Simulation summary

trigonal PaPuMoO₆ (space group P3̄1c)
functional: r²SCAN
dNN(Mo–O): 2.07 Å
dNN(Pa–O): 2.19 Å
dNN(Pu–O): 2.31 Å

TlHgIrF6 (space group P-31c)
functional: r²SCAN
dNN(Ir–F): 1.99 Å
dNN(Hg–F): 2.37 Å
dNN(Tl–F): 2.74 Å

tetragonal ScZrPd₂ (space group P4/mmm)
functional: r²SCAN
dNN(Sc–Pd): 2.82 Å
dNN(Zr–Pd): 2.93 Å

Ba2Mg5Zn4 (space group C2/m)
functional: r²SCAN
shortest Zn–Zn distance: 2.43 Å
dNN(Mg–Zn): 2.69 Å
dNN(Ba–Zn): 3.44 Å